DFT results

Na2Ni2NpTe4 [C2/m] was studied in r²SCAN+rVV10, where its total magnetic moment per atom equals 0.16 μB per atom.